| compound | symmetry | theory | result |
|---|---|---|---|
| intermetallic Ag4Al | No. 166 | MACE-MPA-0 (machine-learned potential) | unit cell volume (hexagonal axes, Z = 3) 262.6 Å³ |
| barium titanium nitride (BaTiN2) | No. 129 | GAM | unit cell volume (8 atoms) 132.5 Å³; volume per atom 16.56 Å³ |
| strontium antimonide (SrSb3) | No. 221 | r²SCAN+rVV10 | volume of the unit cell (Z = 1) 114.3 Å³ |
| InBP2 | No. 26 | MS1 | cell volume V 142.2 Å³; number of formula units Z 2 |